Simulation summary

ZrAl2PbO6 in P-3m1, No. 164, (11-20) surface, 3.4 Å film by r²SCAN+rVV10 → valence band maximum below the vacuum level 5.24 eV
La3Bi5O12 in I-43m, (100) surface, ending in half a plane of La2Bi4 over Bi, from the bulk band edges by r2SCAN meta-GGA → valence band maximum below the vacuum level 4.83 eV
NaHSO4·H2O in Cc, (010) surface, ending in HO over H, from the bulk band edges by HSE06 hybrid DFT → valence band maximum below the vacuum level 8.67 eV
V2Ni2BaO8 in R-3, No. 148, (01-15) surface, O-terminated, with 2 O beneath, from the bulk band edges by r²SCAN+U → valence band maximum below the vacuum level 7.35 eV
Na6Be8O11 in P-1, (10-1) surface, ending in Na over Na and O, from the bulk band edges by HSE06 hybrid DFT → valence band maximum below the vacuum level 4.01 eV
MgCa4Se5 in R-3m, No. 166, (10-17) surface, terminated by half a layer of Se, with Ca, Se, Ca, Se and Mg beneath, from the bulk band edges by r²SCAN+rVV10 → valence band maximum below the vacuum level 5.18 eV
YOCl in R-3m, (0001) surface, ending in Cl over Y, from the bulk band edges by r²SCAN+rVV10 → valence band maximum below the vacuum level 8.23 eV
Ba2GeO2S2 in P21/m, No. 11, (010) surface, 15.3 Å film by DFT (PBEsol) → valence band maximum below the vacuum level 5.69 eV
SnGe2O6 in C2/c, No. 15, (100) surface, O-terminated, with O and Ge beneath, from the bulk band edges by HSE06 hybrid DFT → valence band maximum below the vacuum level 8.95 eV
Y2SiO7C in P-1, No. 2, (010) surface, terminated by O (out of OC), with C (out of OC) and O beneath, from the bulk band edges by r2SCAN meta-GGA → valence band maximum below the vacuum level 7.93 eV
Bi2SrO6 in P-31m, No. 162, (0001) surface by r2SCAN meta-GGA → valence band maximum below the vacuum level 5.60 eV
CdI2-type CoI2, (0001) surface by r²SCAN+rVV10 → valence band maximum below the vacuum level 6.00 eV